DFT results

1. VBaN3 (space group Cmcm): r2SCAN interband imaginary permittivity ε″ at 0.5 eV 3.7, interband imaginary permittivity ε″ at 0.75 eV 4.5, interband imaginary permittivity ε″ at 1 eV 6.4, interband imaginary permittivity ε″ at 1.25 eV 8.3, interband imaginary permittivity ε″ at 1.5 eV 12, interband imaginary permittivity ε″ at 2 eV 15
2. IrLa2SrBa (space group P4/mmm): r2SCAN interband imaginary permittivity ε″ at 0.5 eV 40, interband imaginary permittivity ε″ at 0.75 eV 36, interband imaginary permittivity ε″ at 1 eV 26, interband imaginary permittivity ε″ at 1.25 eV 19, interband imaginary permittivity ε″ at 1.5 eV 15, interband imaginary permittivity ε″ at 2 eV 15
3. InAg5Mg4 (space group P4/mmm): r2SCAN interband imaginary permittivity ε″ at 0.5 eV 87, interband imaginary permittivity ε″ at 0.75 eV 26, interband imaginary permittivity ε″ at 1 eV 14, interband imaginary permittivity ε″ at 1.25 eV 13, interband imaginary permittivity ε″ at 1.5 eV 17, interband imaginary permittivity ε″ at 2 eV 21
4. TiPo (space group P63/mmc): r2SCAN interband imaginary permittivity ε″ at 0.5 eV 23, interband imaginary permittivity ε″ at 0.75 eV 17, interband imaginary permittivity ε″ at 1 eV 15, interband imaginary permittivity ε″ at 1.25 eV 9.5, interband imaginary permittivity ε″ at 1.5 eV 6.7, interband imaginary permittivity ε″ at 2 eV 7.3
5. Hf2CuAl3 (space group P63/mmc): r2SCAN interband imaginary permittivity ε″ at 3 eV 16, interband imaginary permittivity ε″ at 5 eV 11
6. NiNb2Se4S2 (space group C2/m): r²SCAN+rVV10 interband imaginary permittivity ε″ at 3 eV 9.2, interband imaginary permittivity ε″ at 5 eV 11
7. Ba2InGa3Al4 (space group P-4m2): r2SCAN interband imaginary permittivity ε″ at 0.5 eV 37, interband imaginary permittivity ε″ at 0.75 eV 31, interband imaginary permittivity ε″ at 1 eV 24, interband imaginary permittivity ε″ at 1.25 eV 22, interband imaginary permittivity ε″ at 1.5 eV 24, interband imaginary permittivity ε″ at 2 eV 29
8. NbSc2MgN4 (space group P2/m): r2SCAN interband imaginary permittivity ε″ at 3 eV 6.8, interband imaginary permittivity ε″ at 5 eV 5.9
9. Al5Si (space group P-62m): r2SCAN interband imaginary permittivity ε″ at 3 eV 5.3, interband imaginary permittivity ε″ at 5 eV 1.3
10. CuMo3Ti4 (space group Pmmm): r2SCAN interband imaginary permittivity ε″ at 3 eV 18, interband imaginary permittivity ε″ at 5 eV 11
11. Pd2SmGe (space group Pnma): r2SCAN interband imaginary permittivity ε″ at 3 eV 12, interband imaginary permittivity ε″ at 5 eV 7.6
12. ZnMg2Y (space group Cmcm): r2SCAN interband imaginary permittivity ε″ at 0.5 eV 60, interband imaginary permittivity ε″ at 0.75 eV 69, interband imaginary permittivity ε″ at 1 eV 53, interband imaginary permittivity ε″ at 1.25 eV 39, interband imaginary permittivity ε″ at 1.5 eV 35, interband imaginary permittivity ε″ at 2 eV 20